First-principles data

Formula; Space group; Theory; Remark; Total magnetic moment [μB per formula unit]
TaCrPt₆ intermetallic; P6̄m2; DFT-HSE06; another spin order may be lower; 3.28
AgFeS2; I-4; HISS; -; 0.00
ZrVS₂Se₂; Pm; DFT (LDA); another spin order may be lower; 0.80
Ca4GdO(BO3)3; Cm; DFT-r2SCAN; -; 0.00
PrPd2Hg4Tl3; I4/mmm; r²SCAN+rVV10; 4f moments left out; 0.00
TlI₃Cl₆; R3̄; DFT-r2SCAN; -; 0.00
cobalt indium gallium oxide Co₂InGaO₅; P6₃/mmc; DFT-r2SCAN; -; 0.00
La2ZnNiS5; P21; r²SCAN+rVV10; -; 0.00
fluorite-type lead(IV) oxide; -; r²SCAN+rVV10; -; 0.00
MnPdNi₃ intermetallic; Cm; GAM; another spin order may be lower; 5.78
Sr₂Pb₂BrCl₇; Pm; r²SCAN+rVV10; -; 0.00
Al8P2S9; C2; DFT-HSE06; -; 0.00
LaGdAgSbTe₂; Cmcm; DFT-r2SCAN; -; 0.00
LaI2; I4/mmm; rev-vdW-DF2; -; 0.00
strontium yttrium iron oxide Sr₂YFe₄O₈; Cmmm; DFT-r2SCAN; another spin order may be lower; 0.9
hafnium molybdenum selenide Hf₂MoSe₆; C2/m; SOGGA; another spin order may be lower; 1.46
barium titanium tantalum oxide Ba₂TiTaO₆; P4/mmm; DFT-PBE; -; 0.15
chromium molybdenum oxide Cr₂MoO₉; P4/mmm; revPBE; another spin order may be lower; 0.54
PtFeF4; I4/mcm; DFT-r2SCAN; -; 0.00
La₄GeAs₂; I4̄2d; r²SCAN+rVV10; -; 0.00
Fe₄Co₃Ni intermetallic; I4/mmm; DFT-r2SCAN; another spin order may be lower; 18.25
FeRhAl₂ intermetallic; P4/mmm; optB88-vdW; -; 0.30
sodium thallium bromide Na₆TlBr₈; Fm3̄m; r²SCAN+rVV10; -; 0.00
potassium sodium silver fluoride KNaAg₂F₅; Pmc2₁; DFT-r2SCAN; -; 0.00